Simulation summary

formula & symmetry & case & functional & result \\
\hline
L12 AlFe$_3$ & Pm$\bar{3}$m & (110) face, outermost layer 2 Fe, subsurface FeAl and, on the other side, outermost layer FeAl, subsurface 2 Fe & DFT (r2SCAN) & average surface formation energy 2.47 J/m^2; average isotropic surface stress (positive = tensile) 1.4 N/m \\
YInO3 & P63cm & (21-30) surface, ending in half a plane of O over 0.5 In (out of YInO), half a plane of O, YIn0.5O2 (out of YInO3) and YInO3 and, on the other side, ending in In0.5O (out of YInO3) over half a plane of O, YIn0.5O (out of YInO), half a plane of O and YInO3 & DFT (r2SCAN) & average surface formation energy 1.15 J/m^2; offset of occupied surface levels above the VB edge 0.19 eV; average isotropic surface stress (positive = tensile) 0.9 N/m \\
Fe-Al compound Fe$_7$Al$_{12}$ & P$\bar{1}$ & (001) face, outermost layer Al, subsurface Al and Fe & DFT (r2SCAN) & average surface formation energy 1.83 J/m^2; average isotropic surface stress (positive = tensile) 1.4 N/m \\
CuAg$_2$AsO$_4$ & P1 & (010) face, outermost layer AgO, subsurface O and, on the other side, outermost layer Ag, subsurface CuO & DFT (r2SCAN) & average surface formation energy 0.61 J/m^2; average isotropic surface stress (positive = tensile) -0.8 N/m \\